| compound | space group | functional | theoretical least direct gap [eV] |
|---|---|---|---|
| CrNb3Se6 | P1, no. 1 | HSE06 | 0.44 |